1. rhombohedral In1 N2 Sc1 [#160]: LDA unit cell volume (hexagonal axes) 174.1 Å³, number of formula units Z 3, volume per atom 14.51 Å³
2. rhombohedral As1 Se2 Tl1 Y2 [#166]: r2SCAN+rVV10 unit cell volume (hexagonal axes, Z = 3) 495.2 Å³
3. orthorhombic Ge1 O4 Si1 [#65]: r2SCAN unit cell volume 102.4 Å³, number of formula units Z 2
4. monoclinic Lu1 O2 [#12]: MACE-MPA-0 (machine-learned potential) unit cell volume (Z = 4) 146.6 Å³
5. Ti3VC4 [Cmmm]: r2SCAN unit cell volume 156.6 Å³, number of formula units Z 2, volume per atom 9.790 Å³
6. hexagonal As1 Lu1 Ni1 [#194]: PBEsol+U unit cell volume 101.0 Å³, number of formula units Z 2
7. trigonal C1 N1 Nb1 W1 [#156]: PBE unit cell volume (Z = 1) 43.14 Å³
8. hexagonal Mo3 Re1 S8 [#187]: PBE+D3(BJ) unit cell volume (12 atoms) 205.7 Å³